{"compound": "monoclinic Nb2Ni2Zn3", "space_group": "C2/m", "method": "r2SCAN meta-GGA", "volume [Å³ per atom]": 14.0}
{"compound": "monoclinic Ba2AcSbO6", "space_group": "C2/m", "method": "r2SCAN meta-GGA", "formation energy [eV per atom]": -2.81}